Simulation summary

Ti2Ni3Si4 (space group Cmce) | r2SCAN | abs. cross section per particle volume (small sphere in water, 400–700 nm) 12 μm²/μm³ | abs. cross section per particle volume (small sphere in water, 700–1350 nm) 5.0 μm²/μm³
Hf2AuAl (space group Amm2) | r2SCAN | abs. cross section per particle volume (small sphere in water, 400–700 nm) 18 μm²/μm³ | abs. cross section per particle volume (small sphere in water, 700–1350 nm) 6.3 μm²/μm³
La8GeSe3S4 (space group R-3m, rhombohedral) | r²SCAN+rVV10 | abs. cross section per particle volume (small sphere in water, 400–700 nm) 24 μm²/μm³ | abs. cross section per particle volume (small sphere in water, 700–1350 nm) 21 μm²/μm³
TaW3Mo8 intermetallic (space group Cmmm, orthorhombic) | r2SCAN | abs. cross section per particle volume (small sphere in water, 400–700 nm) 9.5 μm²/μm³ | abs. cross section per particle volume (small sphere in water, 700–1350 nm) 4.4 μm²/μm³
yttrium zirconium antimonide Y4ZrSb5 (space group I4/m, tetragonal) | r²SCAN+rVV10 | abs. cross section per particle volume (small sphere in water, 400–700 nm) 13 μm²/μm³ | abs. cross section per particle volume (small sphere in water, 700–1350 nm) 5.9 μm²/μm³
erbium nickel phosphide ErNi2P2 (space group I4/mmm, tetragonal) | r2SCAN | abs. cross section per particle volume (small sphere in water, 400–700 nm) 16 μm²/μm³ | abs. cross section per particle volume (small sphere in water, 700–1350 nm) 6.0 μm²/μm³
VNi6Pd (space group P4/mmm) | r2SCAN | abs. cross section per particle volume (small sphere in water, 400–700 nm) 10 μm²/μm³ | abs. cross section per particle volume (small sphere in water, 700–1350 nm) 2.3 μm²/μm³
MgCoGa intermetallic (space group Imma, orthorhombic) | r2SCAN | abs. cross section per particle volume (small sphere in water, 400–700 nm) 16 μm²/μm³ | abs. cross section per particle volume (small sphere in water, 700–1350 nm) 4.6 μm²/μm³
yttrium nickel arsenide YNiAs (space group P-6m2, hexagonal) | r2SCAN | abs. cross section per particle volume (small sphere in water, 400–700 nm) 20 μm²/μm³ | abs. cross section per particle volume (small sphere in water, 700–1350 nm) 6.0 μm²/μm³
Ni2MnAl intermetallic (space group I4/mmm, tetragonal) | r2SCAN | abs. cross section per particle volume (small sphere in water, 400–700 nm) 21 μm²/μm³ | abs. cross section per particle volume (small sphere in water, 700–1350 nm) 8.2 μm²/μm³
palladium gold silicide PdAuSi (space group F-43m, cubic) | r2SCAN | abs. cross section per particle volume (small sphere in water, 400–700 nm) 42 μm²/μm³ | abs. cross section per particle volume (small sphere in water, 700–1350 nm) 0.80 μm²/μm³
cesium yttrium cadmium fluoride Cs2YCd3F12 (space group R-3m, rhombohedral) | r2SCAN | abs. cross section per particle volume (small sphere in water, 400–700 nm) 3.3 μm²/μm³ | abs. cross section per particle volume (small sphere in water, 700–1350 nm) 4.0 μm²/μm³
Y3Ru2Cu intermetallic (space group P4/mmm, tetragonal) | r2SCAN | abs. cross section per particle volume (small sphere in water, 400–700 nm) 21 μm²/μm³ | abs. cross section per particle volume (small sphere in water, 700–1350 nm) 6.2 μm²/μm³
ErPt (space group Pnma) | r2SCAN | abs. cross section per particle volume (small sphere in water, 400–700 nm) 16 μm²/μm³ | abs. cross section per particle volume (small sphere in water, 700–1350 nm) 6.3 μm²/μm³
LiYGa4 intermetallic (space group P-6m2, hexagonal) | r2SCAN | abs. cross section per particle volume (small sphere in water, 400–700 nm) 8.5 μm²/μm³ | abs. cross section per particle volume (small sphere in water, 700–1350 nm) 1.7 μm²/μm³
Y2Pt2Bi intermetallic (space group P4/mbm, tetragonal) | r2SCAN | abs. cross section per particle volume (small sphere in water, 400–700 nm) 17 μm²/μm³ | abs. cross section per particle volume (small sphere in water, 700–1350 nm) 4.0 μm²/μm³
ScBC (space group Immm) | r2SCAN | abs. cross section per particle volume (small sphere in water, 400–700 nm) 18 μm²/μm³ | abs. cross section per particle volume (small sphere in water, 700–1350 nm) 5.4 μm²/μm³
Sr3CaAl8 (space group P3m1) | r2SCAN | abs. cross section per particle volume (small sphere in water, 400–700 nm) 17 μm²/μm³ | abs. cross section per particle volume (small sphere in water, 700–1350 nm) 5.0 μm²/μm³
barium platinum boride Ba3Pt7B2 (space group R-3m, rhombohedral) | r2SCAN | abs. cross section per particle volume (small sphere in water, 400–700 nm) 18 μm²/μm³ | abs. cross section per particle volume (small sphere in water, 700–1350 nm) 5.5 μm²/μm³
Hf5Si4 (space group P63/mcm) | r2SCAN | abs. cross section per particle volume (small sphere in water, 400–700 nm) 13 μm²/μm³ | abs. cross section per particle volume (small sphere in water, 700–1350 nm) 5.1 μm²/μm³